{"formula": "alpha-HScO2", "sg": "Pnma", "xc": "PBEsol", "unit cell volume (Z = 4) [Å³]": 154.6}
{"formula": "BaBiPZn2", "sg": "F222", "xc": "PBEsol", "volume of the unit cell (Z = 4) [Å³]": 471.2, "volume per atom [Å³]": 23.56}